When holes in B1 magnesium monoxide is calculated with PBEsol on HSE06 bands + spin-orbit coupling, the 300 K drift mobility is 15 cm²/Vs, the weighted carrier mobility at 300 K is 110 cm²/Vs, the diffusion coefficient D at 300 K is 0.39 cm²/s, the transport relaxation time τ at 300 K is 21 fs, the percentage of resistivity due to acoustic-phonon scattering, rounded to the nearest 5 percent is 20 and the transport effective mass at 300 K is 2.4 m0.